Simulation summary

With HSEsol, we obtain for TiPo₃O₈ (space group Ia-3) (remark: without LO-TO splitting) an ω_max(Γ) of 799 cm-1.
Calculations on intermetallic CoPdPt₃ (space group C2/m) with r²SCAN yield a net spin moment of 0.00 μB per atom.
Calculations on Sb on Cd's site in CdSiSb2 (space group I-42d) (in the growth that favours it most) with r2SCAN+rVV10 with HSE06 band edges (remark: further charges may be stable) yield a defect formation energy of the +2 charge state for E_F at the valence band edge of 1.20 eV, a defect formation energy of the +1 charge state for E_F at the valence band edge of 1.24 eV, a defect formation energy of the 0 charge state for E_F at the valence band edge of 1.93 eV, a defect formation energy of the -1 charge state for E_F at the valence band edge of 2.43 eV, a defect formation energy of the -2 charge state for E_F at the valence band edge of 3.62 eV and a defect formation energy of the -3 charge state for E_F at the valence band edge of 4.70 eV.
With r2SCAN shifted to the HSE06 gap, we obtain for Ag₂GeTeO₆ (space group R3) a n(E ⊥ c) at 589 nm of 2.09 and a refractive index along the c axis at 589 nm of 2.10.
Calculations on Ni₁₀O₉(OH)₂ (space group P-3m1) with r2SCAN+U+rVV10 yield a shear modulus of 88 GPa and a Young's modulus of 223 GPa.
With r²SCAN, we obtain for barium nickel arsenide (BaNi₂As₂) (space group C2/c) a real dielectric function ε_1(633 nm) of -2.7 and an ε_2 at 633 nm of 9.8.
Calculations on Zr12AlGaO2 (space group R-3) with OFR2 yield a D(E) averaged from about 0.4 eV below to about 0.4 eV above E_F of 0.887 states/eV per atom.
With r2SCAN+U, we obtain for strontium iron platinum oxide (Sr₂FePtO₆) (space group P2₁/c) a mean force-constant self-term for Sr of 94 N/m, a mean force-constant self-term for Fe of 173 N/m, a mean force-constant self-term for Pt of 696 N/m and a mean force-constant self-term for O of 166 N/m.
With r²SCAN, we obtain for Pb₂(SeO₄)F₂ (space group C2/c) a root-mean-square displacement of Pb along one axis at 298 K of 0.123 angstrom, a root-mean-square displacement of Se along one axis at 298 K of 0.100 angstrom, a root-mean-square displacement of O along one axis at 298 K of 0.136 angstrom and a root-mean-square displacement of F along one axis at 298 K of 0.145 angstrom.
Calculations on Fe₁₄(BF₄)₃F₃₉ (space group R3) with r2SCAN+U yield a calculated energy gap of 2.53 eV.
Calculations on CsRbSr2Bi2 (space group P4mm) with r2SCAN shifted to the HSE06 gap with spin–orbit coupling yield a calculated absorption onset relative to the band gap of 0.41 eV, a direct absorption onset at α = 10 μm⁻¹ of 1.95 eV, an α at 589 nm (direct transitions only) of 14 per μm and a η_max of an ideal 0.5 μm thick solar cell (direct transitions only) of 20.8 %.
With HISS+SOC, we obtain for platinum cadmium silicide (Pt₅CdSi) (space group P4/mmm) a calculated energy gap of 0.00 eV.
Calculations on the 4H-SiC/amorphous B₀.₇Sc₀.₃O₀.₉₁N₀.₃₉ interface with r2SCAN with hybrid band edges (remark: a learned potential made the glass) yield a ΔE_v (hole barrier) of 1.358 eV.
With r2SCAN+rVV10, we obtain for NpH₂F₄ (space group P2/m) a magnetization of 0.33 T.
Calculations on PbTe2 (space group I4/mcm) with GFN1-xTB (tight binding) yield a lowest optical phonon frequency at Γ (imaginary shown as negative) of -54.41 cm-1.
With r2SCAN+U, we obtain for FeNbO3F (space group P21/m) a net spin moment of 0.00 μB per atom.